Simulation summary

MgWMoN4 (space group P2/m) by r2SCAN -> net moment 0.00 μB/formula unit
TbP (space group I4/mmm) by r2SCAN -> net moment 0.00 μB/formula unit
NaPdPb (space group P2_1/m, No. 11) by PBEsol -> net moment 0.00 μB/formula unit
Y3Ta12NbO36 (space group P1, No. 1) by r2SCANh (remark: the magnetic order is undecided) -> net moment 2.00 μB/formula unit